According to DFT-r2SCAN, Sc2Ru3Si (space group P63/mmc) has a saturation magnetization of 0.22 T and a spin polarization ratio at the Fermi level of -5 %.
According to r2SCAN+U, RbCeMgCl6 (space group P-31c) has a saturation magnetization of 0.039 T.
At the DFT-r2SCAN level, TiMnAl (space group Amm2) shows a saturation magnetization of 0.16 T and a spin polarization ratio at the Fermi level of 5 %.
According to DFT-r2SCAN, CoNi2 (space group C2/m) has a saturation magnetization of 1.21 T and a spin polarization ratio at the Fermi level of -72 %.
According to DFT-r2SCAN, YbB2O4Cl (space group P-1) has a saturation magnetization of 0.12 T.
According to DFT-r2SCAN, MgTi2Fe8Ga (space group R3m) has a saturation magnetization of 1.05 T and a spin polarization ratio at the Fermi level of -12 %.
According to DFT-r2SCAN, Na2YPuS4 (space group P2/m) has a saturation magnetization of 0.31 T.
According to DFT-r2SCAN, Sc3AgC (space group Pm-3m) has a saturation magnetization of 0.20 T and a spin polarization ratio at the Fermi level of -10 %.
According to DFT-r2SCAN, ZrCrAl (space group Amm2) has a saturation magnetization of 0.22 T and a spin polarization ratio at the Fermi level of -6 %.
According to DFT-r2SCAN, Rb2TiOs3O12 (space group C2) has a saturation magnetization of 0.045 T.
According to r2SCAN+U, Li2MnP2O7 (space group P21/c) has a saturation magnetization of 0.44 T.
At the r2SCAN+U level, Mn3O(PO4)3 (space group P21/m) shows a saturation magnetization of 0.52 T and a spin polarization ratio at the Fermi level of 100 %.
At the DFT-r2SCAN level, CoNi2Pt (space group P4/mmm) shows a saturation magnetization of 0.98 T and a spin polarization ratio at the Fermi level of -65 %.
According to DFT-r2SCAN, Mn2NiIn (space group F-43m) has a saturation magnetization of 0.058 T and a spin polarization ratio at the Fermi level of -7 %.
At the DFT-r2SCAN level, FeCu6Zn5 (space group Cmmm) shows a saturation magnetization of 0.25 T and a spin polarization ratio at the Fermi level of -29 %.
At the DFT-r2SCAN level, TlCu2SnF8 (space group P-1) shows a saturation magnetization of 0.064 T.
According to DFT-r2SCAN, Fe2AsTe3 (space group Pm) has a saturation magnetization of 0.10 T and a spin polarization ratio at the Fermi level of 40 %.
At the r2SCAN+rVV10 level, C20H18N4NiO6 (space group P-1) shows a saturation magnetization of 0.054 T.
At the r2SCAN+U level, K2NpBr4Cl2 (space group C2/m) shows a saturation magnetization of 0.11 T.
At the DFT-r2SCAN level, Co5Pt (space group P-62m) shows a saturation magnetization of 1.60 T and a spin polarization ratio at the Fermi level of -67 %.
According to DFT-r2SCAN, NaYb2OsO6 (space group Pmn21) has a saturation magnetization of 0.088 T.
At the DFT-r2SCAN level, La2AgSn (space group P4/mmm) shows a saturation magnetization of 0.045 T and a spin polarization ratio at the Fermi level of 20 %.
At the DFT-r2SCAN level, LaCo2Ga2B (space group P4/mmm) shows a saturation magnetization of 0.23 T and a spin polarization ratio at the Fermi level of 51 %.
At the DFT-r2SCAN level, NiRhP6 (space group C2/m) shows a saturation magnetization of 0.022 T and a spin polarization ratio at the Fermi level of -5 %.
At the r2SCAN+rVV10 level, RbPuGe2Br8 (space group P-1) shows a saturation magnetization of 0.14 T.
At the DFT-r2SCAN level, Cr3NiP2 (space group Pmc21) shows a saturation magnetization of 0.22 T and a spin polarization ratio at the Fermi level of 30 %.
At the DFT-r2SCAN level, Sc3Sb2 (space group Pnma) shows a saturation magnetization of 0.085 T and a spin polarization ratio at the Fermi level of 2 %.
According to DFT-r2SCAN, BaNp2N4 (space group Fd-3m) has a saturation magnetization of 0.37 T.
According to DFT-r2SCAN, Gd2Ru2Ir3B4 (space group Fmmm) has a saturation magnetization of 1.05 T and a spin polarization ratio at the Fermi level of 45 %.
At the DFT-r2SCAN level, MnNi4Cu3 (space group P2/c) shows a saturation magnetization of 0.76 T and a spin polarization ratio at the Fermi level of -56 %.
According to DFT-r2SCAN, YMn4Se8 (space group R-3m) has a saturation magnetization of 0.55 T and a spin polarization ratio at the Fermi level of 100 %.
At the DFT-r2SCAN level, Fe3Ni12Al (space group P4/mmm) shows a saturation magnetization of 1.13 T and a spin polarization ratio at the Fermi level of -47 %.